BaDy2MnO5 (Pnma); r2SCAN+U; K/G 2.00; longitudinal acoustic velocity 5.37 km/s; shear wave velocity 2.94 km/s; mean sound speed 3.27 km/s; ΘD 403 K; minimum phonon thermal conductivity 1.1 W m-1 K-1
Tm5(BO3)2F9 (C2/c, No. 15); r²SCAN; K/G 2.19; longitudinal acoustic velocity 5.34 km/s; shear wave velocity 2.85 km/s; mean sound speed 3.18 km/s; ΘD 427 K; minimum phonon thermal conductivity 1.3 W m-1 K-1
AlNbO4 (P2/c); r²SCAN; K/G 2.31; longitudinal acoustic velocity 8.24 km/s; shear wave velocity 4.32 km/s; mean sound speed 4.83 km/s; ΘD 667 K; minimum phonon thermal conductivity 2.0 W m-1 K-1
CaMg2Al6O12 (P-6, No. 174); r²SCAN; K/G 1.58; longitudinal acoustic velocity 10.1 km/s; shear wave velocity 5.89 km/s; mean sound speed 6.53 km/s; ΘD 940 K; minimum phonon thermal conductivity 2.8 W m-1 K-1
Pd3AuBi (P2_1/m, No. 11); r²SCAN (remark: metallic, and in good metals electrons carry most of the heat); K/G 5.11; longitudinal acoustic velocity 3.56 km/s; shear wave velocity 1.40 km/s; mean sound speed 1.59 km/s; ΘD 183 K; minimum phonon thermal conductivity 0.53 W m-1 K-1
MgNiAu2O6 (C2/c, No. 15); r2SCAN+U (remark: metallic, and in good metals electrons carry most of the heat); K/G 2.12; longitudinal acoustic velocity 4.96 km/s; shear wave velocity 2.67 km/s; mean sound speed 2.98 km/s; ΘD 392 K; minimum phonon thermal conductivity 1.1 W m-1 K-1
WPd6Cu (P4/mmm, No. 123); r²SCAN (remark: metallic, and in good metals electrons carry most of the heat); K/G 2.51; longitudinal acoustic velocity 4.94 km/s; shear wave velocity 2.52 km/s; mean sound speed 2.82 km/s; ΘD 344 K; minimum phonon thermal conductivity 0.93 W m-1 K-1
Ho3Al2 (P4_2/mnm, No. 136); r²SCAN (remark: metallic, and in good metals electrons carry most of the heat); K/G 1.55; longitudinal acoustic velocity 4.07 km/s; shear wave velocity 2.40 km/s; mean sound speed 2.66 km/s; ΘD 270 K; minimum phonon thermal conductivity 0.57 W m-1 K-1
dichloroquinacridone (P-1, No. 2); r2SCAN+rVV10; K/G 1.98; longitudinal acoustic velocity 4.27 km/s; shear wave velocity 2.35 km/s; mean sound speed 2.62 km/s; ΘD 363 K; minimum phonon thermal conductivity 1.1 W m-1 K-1
(C4H4N2)(C2I2F4) (P-1); r2SCAN+rVV10; K/G 2.03; longitudinal acoustic velocity 2.68 km/s; shear wave velocity 1.46 km/s; mean sound speed 1.63 km/s; ΘD 201 K; minimum phonon thermal conductivity 0.53 W m-1 K-1
Sc5Ni4Si6 (Immm, No. 71); r²SCAN (remark: metallic, and in good metals electrons carry most of the heat); K/G 1.57; longitudinal acoustic velocity 7.35 km/s; shear wave velocity 4.32 km/s; mean sound speed 4.79 km/s; ΘD 575 K; minimum phonon thermal conductivity 1.4 W m-1 K-1
CrSnSe3 (R-3, No. 148); r2SCAN+rVV10; K/G 2.12; longitudinal acoustic velocity 3.34 km/s; shear wave velocity 1.80 km/s; mean sound speed 2.01 km/s; ΘD 208 K; minimum phonon thermal conductivity 0.47 W m-1 K-1
CaCuScTe2Se (Cmcm); r²SCAN; K/G 1.82; longitudinal acoustic velocity 4.09 km/s; shear wave velocity 2.30 km/s; mean sound speed 2.56 km/s; ΘD 262 K; minimum phonon thermal conductivity 0.57 W m-1 K-1
YRh5As2 (Immm, No. 71); r²SCAN (remark: metallic, and in good metals electrons carry most of the heat); K/G 2.50; longitudinal acoustic velocity 5.44 km/s; shear wave velocity 2.78 km/s; mean sound speed 3.11 km/s; ΘD 366 K; minimum phonon thermal conductivity 0.96 W m-1 K-1
La5Cu5O13 (P4/m, No. 83); r²SCAN; K/G 2.30; longitudinal acoustic velocity 5.92 km/s; shear wave velocity 3.11 km/s; mean sound speed 3.47 km/s; ΘD 450 K; minimum phonon thermal conductivity 1.3 W m-1 K-1
Mg4NiCu2 (R-3m, No. 166); r²SCAN (remark: metallic, and in good metals electrons carry most of the heat); K/G 2.16; longitudinal acoustic velocity 5.13 km/s; shear wave velocity 2.75 km/s; mean sound speed 3.07 km/s; ΘD 358 K; minimum phonon thermal conductivity 0.91 W m-1 K-1
Ni2MnGe (P4/mmm, No. 123); r²SCAN (remark: metallic, and in good metals electrons carry most of the heat); K/G 2.32; longitudinal acoustic velocity 5.53 km/s; shear wave velocity 2.89 km/s; mean sound speed 3.24 km/s; ΘD 420 K; minimum phonon thermal conductivity 1.2 W m-1 K-1
NaEuCr2O8 (I-4m2, No. 119); r²SCAN; K/G 2.49; longitudinal acoustic velocity 5.15 km/s; shear wave velocity 2.63 km/s; mean sound speed 2.95 km/s; ΘD 368 K; minimum phonon thermal conductivity 1.0 W m-1 K-1
BaAu2SiS4 (I222, No. 23); r2SCAN+rVV10; K/G 3.10; longitudinal acoustic velocity 3.06 km/s; shear wave velocity 1.45 km/s; mean sound speed 1.63 km/s; ΘD 169 K; minimum phonon thermal conductivity 0.40 W m-1 K-1
ordered SrIn0.5Ga2Al1.5 (P-4m2, No. 115); r²SCAN (remark: metallic, and in good metals electrons carry most of the heat); K/G 1.87; longitudinal acoustic velocity 4.46 km/s; shear wave velocity 2.49 km/s; mean sound speed 2.77 km/s; ΘD 294 K; minimum phonon thermal conductivity 0.67 W m-1 K-1
Ba2Y3Se6 (C2/m, No. 12); r2SCAN+rVV10 (remark: metallic, and in good metals electrons carry most of the heat); K/G 1.71; longitudinal acoustic velocity 4.19 km/s; shear wave velocity 2.40 km/s; mean sound speed 2.67 km/s; ΘD 254 K; minimum phonon thermal conductivity 0.51 W m-1 K-1
alluaudite-type NaFe3(PO4)3; r2SCAN+U; K/G 2.11; longitudinal acoustic velocity 6.98 km/s; shear wave velocity 3.76 km/s; mean sound speed 4.20 km/s; ΘD 559 K; minimum phonon thermal conductivity 1.6 W m-1 K-1
W3CrB4 (Amm2, No. 38); r²SCAN (remark: metallic, and in good metals electrons carry most of the heat); K/G 1.55; longitudinal acoustic velocity 6.67 km/s; shear wave velocity 3.93 km/s; mean sound speed 4.35 km/s; ΘD 602 K; minimum phonon thermal conductivity 1.7 W m-1 K-1
CrHPO3·2H2O (P212121); r2SCAN+U; K/G 2.79; longitudinal acoustic velocity 5.44 km/s; shear wave velocity 2.68 km/s; mean sound speed 3.01 km/s; ΘD 420 K; minimum phonon thermal conductivity 1.3 W m-1 K-1
Ti5Co6Ga (Immm); r²SCAN (remark: metallic, and in good metals electrons carry most of the heat); K/G 1.73; longitudinal acoustic velocity 6.47 km/s; shear wave velocity 3.70 km/s; mean sound speed 4.11 km/s; ΘD 520 K; minimum phonon thermal conductivity 1.4 W m-1 K-1
ordered AgAlTe0.5S1.5 (C2, No. 5); r²SCAN; K/G 3.20; longitudinal acoustic velocity 4.40 km/s; shear wave velocity 2.07 km/s; mean sound speed 2.32 km/s; ΘD 242 K; minimum phonon thermal conductivity 0.58 W m-1 K-1
La4NiZn3 (P4/mmm, No. 123); r²SCAN (remark: metallic, and in good metals electrons carry most of the heat); K/G 3.88; longitudinal acoustic velocity 3.27 km/s; shear wave velocity 1.43 km/s; mean sound speed 1.62 km/s; ΘD 164 K; minimum phonon thermal conductivity 0.40 W m-1 K-1
GeSiO4 (I-4); r²SCAN; K/G 1.12; longitudinal acoustic velocity 4.55 km/s; shear wave velocity 2.91 km/s; mean sound speed 3.19 km/s; ΘD 383 K; minimum phonon thermal conductivity 0.94 W m-1 K-1
Li16Ta2ON8 (R-3, No. 148); r²SCAN; K/G 1.29; longitudinal acoustic velocity 6.79 km/s; shear wave velocity 4.19 km/s; mean sound speed 4.63 km/s; ΘD 649 K; minimum phonon thermal conductivity 1.9 W m-1 K-1
YZrW4 (F-43m); r²SCAN (remark: metallic, and in good metals electrons carry most of the heat); K/G 2.80; longitudinal acoustic velocity 4.69 km/s; shear wave velocity 2.31 km/s; mean sound speed 2.59 km/s; ΘD 288 K; minimum phonon thermal conductivity 0.72 W m-1 K-1
MnSc2Se4 (Fd-3m, No. 227); r²SCAN; K/G 2.73; longitudinal acoustic velocity 4.64 km/s; shear wave velocity 2.30 km/s; mean sound speed 2.58 km/s; ΘD 264 K; minimum phonon thermal conductivity 0.61 W m-1 K-1
Ti5Ir4In (P4/mmm, No. 123); r²SCAN (remark: metallic, and in good metals electrons carry most of the heat); K/G 2.09; longitudinal acoustic velocity 5.02 km/s; shear wave velocity 2.71 km/s; mean sound speed 3.03 km/s; ΘD 359 K; minimum phonon thermal conductivity 0.92 W m-1 K-1